Simulation summary

In experiments on MoB2 (AlB2 type, P6/mmm), the linear thermal expansion coefficient is 7.7 10⁻⁶/K.
Q: What does PET-OMAD-S (machine-learned potential) give for molybdenum diboride (MoB2) in Pmmn, orthorhombic?
A: The lowest zone-center optical phonon frequency (negative if imaginary) is 186.1 cm^-1, the αV/3 (300 K) is 4.879 ×10⁻⁶ K⁻¹, the overall Grueneisen parameter (T = 300 K) is 1.365, the heat capacity at 300 K under constant pressure is 48.78 J/(mol K) and the entropy at 298.15 K is 37.47 J/(mol K).

Q: What does r2SCAN give for WMo15 in Cmmm?
A: The energy above hull (E_hull) is 3 meV per atom, the cohesion energy is 5.77 eV/atom, the DOS(EF) is 0.53 per eV per atom, the γ_band is 20.2 mJ/(mol K²), the ρ_calc is 10.76 g/cc and the E_form (SOC) is 0.004 eV/atom.

Q: What does r2SCAN give for tantalum chromium phosphide (TaCrP) in P-62m, hexagonal?
A: The energy above hull (E_hull) is 24 meV per atom, the cohesion energy is 5.61 eV/atom, the DOS(EF) is 0.48 per eV per atom, the γ_band is 3.42 mJ/(mol K²), the ρ_calc is 10.9 g/cc and the E_form (SOC) is -0.665 eV/atom.

Q: What does r2SCAN give for Er7Ni2Te2 in Imm2?
A: The energy above hull (E_hull) is 0.0 meV per atom, the DOS(EF) is 0.68 per eV per atom, the γ_band is 17.5 mJ/(mol K²), the ρ_calc is 9.19 g/cc, the net magnetic moment excluding 4f moments is 0.43 μB per formula unit and the E_form (SOC) is -0.754 eV/atom.

Q: What does r2SCAN+rVV10 give for SrZn intermetallic in P63/mmc, hexagonal?
A: The energy above hull (E_hull) is 0.0 meV per atom, the cohesion energy is 2.01 eV/atom, the DOS(EF) is 0.70 per eV per atom, the γ_band is 3.32 mJ/(mol K²) and the ρ_calc is 3.74 g/cc.

Q: What does r2SCAN give for BaCuGe in Pnma?
A: The energy above hull (E_hull) is 62 meV per atom, the cohesion energy is 3.69 eV/atom, the DOS(EF) is 0.52 per eV per atom, the γ_band is 3.69 mJ/(mol K²) and the ρ_calc is 5.60 g/cc.

Task: estimate the PBEsol+DMFT result for TiW2NbSi4 in Pmm2.
Answer: electronic specific-heat coefficient γ 9.000 mJ/(mol K²)

Q: What does PBEsol give for CuSiPS in R3m, rhombohedral?
A: The lowest zone-center optical phonon frequency (negative if imaginary) is 86.51 cm^-1, the αV/3 (300 K) is 5.866 ×10⁻⁶ K⁻¹, the CTE perpendicular to c at 300 K is 4.399 ×10⁻⁶ K⁻¹, the linear thermal expansivity along c at 300 K is 8.802 ×10⁻⁶ K⁻¹, the overall Grueneisen parameter (T = 300 K) is 0.879 and the heat capacity at 300 K under constant pressure is 84.88 J/(mol K).